Simulation summary

Crystal & Symmetry & Method & Result \\
\hline
Ba5Bi2OS & P4/mmm & r2SCAN shifted to the HSE06 gap + spin-orbit coupling & refractive index n (λ → ∞) 2.93; electronic contribution to the dielectric constant 8.56; optical constant n at 589 nm 3.02; zero-frequency electronic birefringence Δn(0) 0.092; 589 nm birefringence 0.169; absorption threshold for vertical transitions at α = 1 μm⁻¹ 0.62 eV \\
Ac2In(SH)S4 & Cmc2_1 & r2SCAN shifted to the HSE06 gap & refractive index n (λ → ∞) 2.41; electronic contribution to the dielectric constant 5.79; optical constant n at 589 nm 2.54; zero-frequency electronic birefringence Δn(0) 0.043; 589 nm birefringence 0.043; absorption threshold for vertical transitions at α = 1 μm⁻¹ 2.64 eV \\
FrNaCl2 & P4/nmm & r2SCAN+rVV10 shifted to the HSE06 gap & refractive index n (λ → ∞) 1.61; electronic contribution to the dielectric constant 2.60; optical constant n at 589 nm 1.63; zero-frequency electronic birefringence Δn(0) 0.006; 589 nm birefringence 0.006; Abbe coefficient 48 \\
C15H11NO3S & P-1 & r2SCAN+rVV10 shifted to the HSE06 gap & refractive index n (λ → ∞) 1.81; electronic contribution to the dielectric constant 3.28; optical constant n at 589 nm 1.87; zero-frequency electronic birefringence Δn(0) 0.233; 589 nm birefringence 0.259; Abbe coefficient 18 \\
Ba2Zn2O2TeSe & P3m1 & r2SCAN shifted to the HSE06 gap & refractive index n (λ → ∞) 2.27; electronic contribution to the dielectric constant 5.16; optical constant n at 589 nm 2.41; zero-frequency electronic birefringence Δn(0) 0.212; 589 nm birefringence 0.291; absorption threshold for vertical transitions at α = 1 μm⁻¹ 3.02 eV \\
YBiV2O8 & I-4m2 & r2SCAN shifted to the HSE06 gap & refractive index n (λ → ∞) 2.16; electronic contribution to the dielectric constant 4.68; optical constant n at 589 nm 2.24; zero-frequency electronic birefringence Δn(0) 0.199; 589 nm birefringence 0.223; Abbe coefficient 22 \\
SrCa3Te4 & Cmmm & r2SCAN shifted to the HSE06 gap + spin-orbit coupling & refractive index n (λ → ∞) 2.41; electronic contribution to the dielectric constant 5.80; optical constant n at 589 nm 2.59; zero-frequency electronic birefringence Δn(0) 0.001; 589 nm birefringence 0.002; absorption threshold for vertical transitions at α = 1 μm⁻¹ 3.06 eV \\
AgSc(SeO3)2 & Pnma & r2SCAN shifted to the HSE06 gap & refractive index n (λ → ∞) 1.91; electronic contribution to the dielectric constant 3.63; optical constant n at 589 nm 1.94; zero-frequency electronic birefringence Δn(0) 0.103; 589 nm birefringence 0.112; Abbe coefficient 36 \\
Ca3BiTe & Cmce & r2SCAN shifted to the HSE06 gap + spin-orbit coupling & refractive index n (λ → ∞) 3.24; electronic contribution to the dielectric constant 10.5; optical constant n at 589 nm 3.40; zero-frequency electronic birefringence Δn(0) 0.063; 589 nm birefringence 0.551; absorption threshold for vertical transitions at α = 1 μm⁻¹ 0.86 eV \\
RbSrHoBr6 & P-31c & r2SCAN+rVV10 shifted to the HSE06 gap & refractive index n (λ → ∞) 1.71; electronic contribution to the dielectric constant 2.91; optical constant n at 589 nm 1.74; zero-frequency electronic birefringence Δn(0) 0.011; 589 nm birefringence 0.012; Abbe coefficient 33 \\
Rb3TaPo3Se & R3m & r2SCAN+rVV10 shifted to the HSE06 gap & refractive index n (λ → ∞) 2.37; electronic contribution to the dielectric constant 5.61; optical constant n at 589 nm 2.86; zero-frequency electronic birefringence Δn(0) 0.153; 589 nm birefringence 0.426; absorption threshold for vertical transitions at α = 1 μm⁻¹ 1.83 eV \\
CsBeF3 & Pnma & r2SCAN shifted to the HSE06 gap & refractive index n (λ → ∞) 1.41; electronic contribution to the dielectric constant 1.99; optical constant n at 589 nm 1.42; zero-frequency electronic birefringence Δn(0) 0.006; 589 nm birefringence 0.006; Abbe coefficient 100 \\
Fr2NiF5 & P4/mmm & r2SCAN+U shifted to the HSE06 gap & refractive index n (λ → ∞) 1.55; electronic contribution to the dielectric constant 2.41; optical constant n at 589 nm 1.57; zero-frequency electronic birefringence Δn(0) 0.039; 589 nm birefringence 0.042; Abbe coefficient 40 \\
Mg2MnVO6 & P1 & r2SCAN+U shifted to the HSE06 gap & refractive index n (λ → ∞) 2.46; electronic contribution to the dielectric constant 6.05; optical constant n at 589 nm 3.05; zero-frequency electronic birefringence Δn(0) 0.287; 589 nm birefringence 0.825; absorption threshold for vertical transitions at α = 1 μm⁻¹ 1.96 eV \\
Na3Ti2VO6 & P-1 & r2SCAN+U shifted to the HSE06 gap & refractive index n (λ → ∞) 2.23; electronic contribution to the dielectric constant 4.95; optical constant n at 589 nm 2.79; zero-frequency electronic birefringence Δn(0) 0.488; 589 nm birefringence 1.520; absorption threshold for vertical transitions at α = 1 μm⁻¹ 1.81 eV \\
ZnCoAl4O8 & F-43m & r2SCAN+U shifted to the HSE06 gap & refractive index n (λ → ∞) 1.77; electronic contribution to the dielectric constant 3.13; optical constant n at 589 nm 1.79; Abbe coefficient 58; absorption threshold for vertical transitions at α = 1 μm⁻¹ 5.14 eV; calculated onset–gap separation (E_onset − E_gap) 0.17 eV \\
MgIn2SnO6 & R3 & r2SCAN shifted to the HSE06 gap & refractive index n (λ → ∞) 1.93; electronic contribution to the dielectric constant 3.74; optical constant n at 589 nm 1.98; zero-frequency electronic birefringence Δn(0) 0.042; 589 nm birefringence 0.044; Abbe coefficient 29 \\
Ba6As2SeS & P21/c & r2SCAN+rVV10 shifted to the HSE06 gap & refractive index n (λ → ∞) 3.27; electronic contribution to the dielectric constant 10.7; optical constant n at 589 nm 3.15; zero-frequency electronic birefringence Δn(0) 0.278; 589 nm birefringence 0.061; absorption threshold for vertical transitions at α = 1 μm⁻¹ 0.57 eV \\
C10H12MnN2O8S2 & P2_1/c & r2SCAN+rVV10 shifted to the HSE06 gap & refractive index n (λ → ∞) 1.69; electronic contribution to the dielectric constant 2.87; optical constant n at 589 nm 1.72; zero-frequency electronic birefringence Δn(0) 0.235; 589 nm birefringence 0.257; Abbe coefficient 36 \\
Ba4SbPO & I4mm & r2SCAN+rVV10 shifted to the HSE06 gap & refractive index n (λ → ∞) 2.75; electronic contribution to the dielectric constant 7.54; optical constant n at 589 nm 3.18; zero-frequency electronic birefringence Δn(0) 0.024; 589 nm birefringence 0.374; absorption threshold for vertical transitions at α = 1 μm⁻¹ 1.23 eV \\
Na2UNp2S6 & C2/m & r2SCAN+rVV10 shifted to the HSE06 gap & refractive index n (λ → ∞) 2.62; electronic contribution to the dielectric constant 6.84; optical constant n at 589 nm 2.48; zero-frequency electronic birefringence Δn(0) 0.753; 589 nm birefringence 1.147; absorption threshold for vertical transitions at α = 1 μm⁻¹ 1.69 eV \\
RbPbScBr6 & P-31c & r2SCAN shifted to the HSE06 gap + spin-orbit coupling & refractive index n (λ → ∞) 1.90; electronic contribution to the dielectric constant 3.60; optical constant n at 589 nm 1.97; zero-frequency electronic birefringence Δn(0) 0.078; 589 nm birefringence 0.101; Abbe coefficient 16 \\
Rb3K3CrBr8 & C2/m & r2SCAN+U+rVV10 shifted to the HSE06 gap & refractive index n (λ → ∞) 1.59; electronic contribution to the dielectric constant 2.52; optical constant n at 589 nm 1.61; zero-frequency electronic birefringence Δn(0) 0.021; 589 nm birefringence 0.023; Abbe coefficient 39 \\
CsIClF & R3m & r2SCAN+rVV10 shifted to the HSE06 gap & refractive index n (λ → ∞) 1.80; electronic contribution to the dielectric constant 3.25; optical constant n at 589 nm 1.85; zero-frequency electronic birefringence Δn(0) 0.408; 589 nm birefringence 0.457; Abbe coefficient 27 \\